{"compound": "As4Co6Mn", "space_group": "#187", "method": "r²SCAN with spin–orbit coupling", "spin magnetization μ₀M [T]": 0.63}
{"compound": "CoHf3S6", "space_group": "#148", "method": "r²SCAN with spin–orbit coupling", "spin magnetization μ₀M [T]": 0.11}
{"compound": "CuI2O6", "space_group": "#11", "method": "r²SCAN with spin–orbit coupling", "spin magnetization μ₀M [T]": 0.09}
{"compound": "Fr2OsCl6", "space_group": "Fm-3m", "method": "r²SCAN with spin–orbit coupling", "spin magnetization μ₀M [T]": 0.09}